Calculated properties

r²SCAN run on NaCdVO4 (Cmcm) finished: shear modulus = 36 GPa, Young's modulus = 95 GPa
r2SCAN+U and HSE06 run on B7Fe3O14 (#9) finished: highest polar longitudinal frequency = 1433 cm-1
GGA-PBEsol run on Ag3Al4GaLa2 (#115), cadmium substituting for gallium (Cd_Ga), 1 in 4 finished: density of states within about 0.4 eV of the Fermi level = 0.499 states/eV per atom
r2SCAN+rVV10 run on In4Sb3P (Pmm2) finished: bulk modulus = 50 GPa
r2SCAN+rVV10 run on GeSSb (#52), at 300 K finished: lattice thermal conductivity (a) = 3.6 W/(m K), lattice thermal conductivity (b) = 3.1 W/(m K), lattice thermal conductivity (c) = 0.67 W/(m K)
r²SCAN run on Hf5N6Y (#12) finished: bulk modulus = 261 GPa
PET-MAD-S 1.6 (machine-learned potential) run on CNbSnTi (#186) (remark: without LO-TO splitting) finished: top optical phonon = 582 cm⁻¹
r2SCAN+rVV10 run on Dy5NPb3 (10-12) (#193) finished: surface energy = 1.26 J/m²